First-principles data

formula & symmetry & method & result \\
\hline
La2Cu3Ga & Pmm2 & r2SCAN meta-GGA & energy above the ground-state hull 24 meV atom⁻¹; crystal binding energy relative to isolated atoms 4.06 eV atom⁻¹; N(E$_F$) 0.58 per eV per atom; unrenormalized Sommerfeld coefficient γ$_0$ 8.22 mJ/(mol K²); theoretical density 6.97 g/cc \\
Hf4Fe2Al5 & P2/m & r2SCAN meta-GGA & energy above the ground-state hull 159 meV atom⁻¹; crystal binding energy relative to isolated atoms 5.09 eV atom⁻¹; N(E$_F$) 0.50 per eV per atom; unrenormalized Sommerfeld coefficient γ$_0$ 13.0 mJ/(mol K²); theoretical density 8.27 g/cc; formation energy per atom including spin-orbit coupling -0.294 eV atom⁻¹ \\
CaMnIrP2 & I-4m2 & r2SCAN meta-GGA & energy above the ground-state hull 122 meV atom⁻¹; crystal binding energy relative to isolated atoms 4.73 eV atom⁻¹; N(E$_F$) 0.30 per eV per atom; unrenormalized Sommerfeld coefficient γ$_0$ 3.50 mJ/(mol K²); theoretical density 7.27 g/cc; formation energy per atom including spin-orbit coupling -0.879 eV atom⁻¹ \\
LaSc4Mg5 & P4/mmm & r2SCAN meta-GGA & energy above the ground-state hull 30 meV atom⁻¹; crystal binding energy relative to isolated atoms 2.91 eV atom⁻¹; N(E$_F$) 0.91 per eV per atom; unrenormalized Sommerfeld coefficient γ$_0$ 21.6 mJ/(mol K²); theoretical density 2.94 g/cc \\
Nb$_3$WMo & #12 & r2SCAN meta-GGA & energy above the ground-state hull 3 meV atom⁻¹; crystal binding energy relative to isolated atoms 6.66 eV atom⁻¹; N(E$_F$) 0.70 per eV per atom; unrenormalized Sommerfeld coefficient γ$_0$ 8.30 mJ/(mol K²); theoretical density 10.92 g/cc; formation energy per atom including spin-orbit coupling -0.074 eV atom⁻¹ \\
Sc$_3$CoAl$_3$Ge$_2$ & #189 & r2SCAN meta-GGA & energy above the ground-state hull 0.0 meV atom⁻¹; crystal binding energy relative to isolated atoms 4.69 eV atom⁻¹; N(E$_F$) 0.29 per eV per atom; unrenormalized Sommerfeld coefficient γ$_0$ 6.21 mJ/(mol K²); theoretical density 4.62 g/cc \\
CaAuIn & P-62m & r2SCAN meta-GGA & energy above the ground-state hull 10 meV atom⁻¹; crystal binding energy relative to isolated atoms 3.39 eV atom⁻¹; N(E$_F$) 0.54 per eV per atom; unrenormalized Sommerfeld coefficient γ$_0$ 3.78 mJ/(mol K²); theoretical density 8.20 g/cc; formation energy per atom including spin-orbit coupling -0.771 eV atom⁻¹ \\
YAuAl$_4$ & #63 & r2SCAN meta-GGA & energy above the ground-state hull 72 meV atom⁻¹; crystal binding energy relative to isolated atoms 4.13 eV atom⁻¹; N(E$_F$) 0.27 per eV per atom; unrenormalized Sommerfeld coefficient γ$_0$ 3.78 mJ/(mol K²); theoretical density 5.82 g/cc; formation energy per atom including spin-orbit coupling -0.495 eV atom⁻¹ \\
Zr3Al4C6 & R-3m & r2SCAN meta-GGA & energy above the ground-state hull 33 meV atom⁻¹; crystal binding energy relative to isolated atoms 6.52 eV atom⁻¹; N(E$_F$) 0.15 per eV per atom; unrenormalized Sommerfeld coefficient γ$_0$ 4.5 mJ/(mol K²); theoretical density 4.76 g/cc \\
Au$_4$InGaBi$_2$ & #10 & r2SCAN meta-GGA & energy above the ground-state hull 77 meV atom⁻¹; crystal binding energy relative to isolated atoms 3.00 eV atom⁻¹; N(E$_F$) 0.42 per eV per atom; unrenormalized Sommerfeld coefficient γ$_0$ 7.84 mJ/(mol K²); theoretical density 12.65 g/cc; formation energy per atom including spin-orbit coupling -0.044 eV atom⁻¹ \\
Sc$_4$Ni$_2$Al & #194 & r2SCAN meta-GGA & energy above the ground-state hull 100 meV atom⁻¹; crystal binding energy relative to isolated atoms 4.49 eV atom⁻¹; N(E$_F$) 0.78 per eV per atom; unrenormalized Sommerfeld coefficient γ$_0$ 12.88 mJ/(mol K²); theoretical density 4.22 g/cc \\
CaPd3Sn2 & C2/m & r2SCAN meta-GGA & energy above the ground-state hull 36 meV atom⁻¹; crystal binding energy relative to isolated atoms 4.15 eV atom⁻¹; N(E$_F$) 0.46 per eV per atom; unrenormalized Sommerfeld coefficient γ$_0$ 6.54 mJ/(mol K²); theoretical density 8.06 g/cc; formation energy per atom including spin-orbit coupling -0.662 eV atom⁻¹ \\
MgNi$_2$In$_4$ & #166 & r2SCAN meta-GGA & energy above the ground-state hull 65 meV atom⁻¹; crystal binding energy relative to isolated atoms 3.08 eV atom⁻¹; N(E$_F$) 0.46 per eV per atom; unrenormalized Sommerfeld coefficient γ$_0$ 7.56 mJ/(mol K²); theoretical density 6.88 g/cc \\
ZrPtAl & #189 & r2SCAN meta-GGA & energy above the ground-state hull 0.0 meV atom⁻¹; crystal binding energy relative to isolated atoms 6.13 eV atom⁻¹; N(E$_F$) 0.65 per eV per atom; unrenormalized Sommerfeld coefficient γ$_0$ 4.59 mJ/(mol K²); theoretical density 9.78 g/cc; formation energy per atom including spin-orbit coupling -1.146 eV atom⁻¹ \\
Ca2ZnSbN & P4/mmm & r2SCAN meta-GGA & energy above the ground-state hull 49 meV atom⁻¹; crystal binding energy relative to isolated atoms 3.48 eV atom⁻¹; N(E$_F$) 0.09 per eV per atom; unrenormalized Sommerfeld coefficient γ$_0$ 1.00 mJ/(mol K²); theoretical density 4.66 g/cc; formation energy per atom including spin-orbit coupling -0.887 eV atom⁻¹ \\
Ti$_3$C & #71 & r2SCAN meta-GGA & energy above the ground-state hull 80 meV atom⁻¹; crystal binding energy relative to isolated atoms 5.90 eV atom⁻¹; N(E$_F$) 0.90 per eV per atom; unrenormalized Sommerfeld coefficient γ$_0$ 8.48 mJ/(mol K²); theoretical density 4.42 g/cc \\
Ti$_3$BiH & #221 & r2SCAN meta-GGA & energy above the ground-state hull 19 meV atom⁻¹; crystal binding energy relative to isolated atoms 4.04 eV atom⁻¹; N(E$_F$) 0.62 per eV per atom; unrenormalized Sommerfeld coefficient γ$_0$ 7.35 mJ/(mol K²); theoretical density 7.85 g/cc; formation energy per atom including spin-orbit coupling -0.275 eV atom⁻¹ \\
Ti$_2$FeIr & #225 & r2SCAN meta-GGA & energy above the ground-state hull 0.0 meV atom⁻¹; crystal binding energy relative to isolated atoms 5.96 eV atom⁻¹; N(E$_F$) 0.48 per eV per atom; unrenormalized Sommerfeld coefficient γ$_0$ 4.48 mJ/(mol K²); theoretical density 10.03 g/cc; formation energy per atom including spin-orbit coupling -0.671 eV atom⁻¹ \\
HfNiZnAl & #216 & r2SCAN meta-GGA & energy above the ground-state hull 96 meV atom⁻¹; crystal binding energy relative to isolated atoms 4.45 eV atom⁻¹; N(E$_F$) 0.34 per eV per atom; unrenormalized Sommerfeld coefficient γ$_0$ 3.16 mJ/(mol K²); theoretical density 9.30 g/cc; formation energy per atom including spin-orbit coupling -0.434 eV atom⁻¹ \\
TaNb$_5$W$_2$ & #139 & r2SCAN meta-GGA & energy above the ground-state hull 31 meV atom⁻¹; crystal binding energy relative to isolated atoms 7.02 eV atom⁻¹; N(E$_F$) 1.07 per eV per atom; unrenormalized Sommerfeld coefficient γ$_0$ 20.24 mJ/(mol K²); theoretical density 12.08 g/cc; formation energy per atom including spin-orbit coupling -0.008 eV atom⁻¹ \\
YbIrGe$_3$ & #107 & r2SCAN meta-GGA & energy above the ground-state hull 24 meV atom⁻¹; crystal binding energy relative to isolated atoms 4.73 eV atom⁻¹; N(E$_F$) 0.44 per eV per atom; unrenormalized Sommerfeld coefficient γ$_0$ 5.15 mJ/(mol K²); theoretical density 10.14 g/cc; formation energy per atom including spin-orbit coupling -0.573 eV atom⁻¹ \\
ScAuGe & #62 & r2SCAN meta-GGA & energy above the ground-state hull 27 meV atom⁻¹; crystal binding energy relative to isolated atoms 4.54 eV atom⁻¹; N(E$_F$) 0.12 per eV per atom; unrenormalized Sommerfeld coefficient γ$_0$ 0.87 mJ/(mol K²); theoretical density 9.58 g/cc; formation energy per atom including spin-orbit coupling -0.777 eV atom⁻¹ \\
WNi$_5$Cu$_2$ & #139 & r2SCAN meta-GGA & energy above the ground-state hull 29 meV atom⁻¹; crystal binding energy relative to isolated atoms 4.89 eV atom⁻¹; N(E$_F$) 0.84 per eV per atom; unrenormalized Sommerfeld coefficient γ$_0$ 15.76 mJ/(mol K²); theoretical density 11.12 g/cc; formation energy per atom including spin-orbit coupling -0.008 eV atom⁻¹ \\
Mg$_4$Ir$_2$SnGe & #187 & r2SCAN meta-GGA & energy above the ground-state hull 32 meV atom⁻¹; crystal binding energy relative to isolated atoms 3.99 eV atom⁻¹; N(E$_F$) 0.33 per eV per atom; unrenormalized Sommerfeld coefficient γ$_0$ 6.16 mJ/(mol K²); theoretical density 7.64 g/cc; formation energy per atom including spin-orbit coupling -0.446 eV atom⁻¹ \\
Sr$_3$PtCu & #11 & r2SCAN meta-GGA & energy above the ground-state hull 65 meV atom⁻¹; crystal binding energy relative to isolated atoms 3.39 eV atom⁻¹; N(E$_F$) 0.57 per eV per atom; unrenormalized Sommerfeld coefficient γ$_0$ 6.70 mJ/(mol K²); theoretical density 5.28 g/cc; formation energy per atom including spin-orbit coupling -0.377 eV atom⁻¹ \\
CaNi9Si2 & I41/amd & r2SCAN meta-GGA & energy above the ground-state hull 0.0 meV atom⁻¹; crystal binding energy relative to isolated atoms 4.80 eV atom⁻¹; N(E$_F$) 0.86 per eV per atom; unrenormalized Sommerfeld coefficient γ$_0$ 24.4 mJ/(mol K²); theoretical density 7.22 g/cc \\
TaSb & #129 & r2SCAN+rVV10 & energy above the ground-state hull 101 meV atom⁻¹; crystal binding energy relative to isolated atoms 5.68 eV atom⁻¹; N(E$_F$) 0.25 per eV per atom; unrenormalized Sommerfeld coefficient γ$_0$ 1.18 mJ/(mol K²); theoretical density 12.23 g/cc; formation energy per atom including spin-orbit coupling -0.126 eV atom⁻¹ \\
Mg$_6$CoGa$_2$ & #44 & r2SCAN meta-GGA & energy above the ground-state hull 66 meV atom⁻¹; crystal binding energy relative to isolated atoms 2.35 eV atom⁻¹; N(E$_F$) 0.35 per eV per atom; unrenormalized Sommerfeld coefficient γ$_0$ 7.56 mJ/(mol K²); theoretical density 3.41 g/cc \\
SrPd$_4$As$_6$ & #15 & r2SCAN meta-GGA & energy above the ground-state hull 0.0 meV atom⁻¹; crystal binding energy relative to isolated atoms 3.80 eV atom⁻¹; N(E$_F$) 0.03 per eV per atom; unrenormalized Sommerfeld coefficient γ$_0$ 0.8 mJ/(mol K²); theoretical density 7.34 g/cc \\
Ti4MoC4 & I4/m & r2SCAN meta-GGA & energy above the ground-state hull 66 meV atom⁻¹; crystal binding energy relative to isolated atoms 6.90 eV atom⁻¹; N(E$_F$) 0.41 per eV per atom; unrenormalized Sommerfeld coefficient γ$_0$ 8.73 mJ/(mol K²); theoretical density 5.54 g/cc \\
MoCrRuPt & #47 & r2SCAN meta-GGA & energy above the ground-state hull 130 meV atom⁻¹; crystal binding energy relative to isolated atoms 5.40 eV atom⁻¹; N(E$_F$) 0.72 per eV per atom; unrenormalized Sommerfeld coefficient γ$_0$ 6.80 mJ/(mol K²); theoretical density 12.93 g/cc; formation energy per atom including spin-orbit coupling -0.127 eV atom⁻¹ \\
CuAu$_4$Si & #2 & r2SCAN meta-GGA & energy above the ground-state hull 36 meV atom⁻¹; crystal binding energy relative to isolated atoms 3.71 eV atom⁻¹; N(E$_F$) 0.26 per eV per atom; unrenormalized Sommerfeld coefficient γ$_0$ 3.72 mJ/(mol K²); theoretical density 14.5 g/cc; formation energy per atom including spin-orbit coupling -0.009 eV atom⁻¹ \\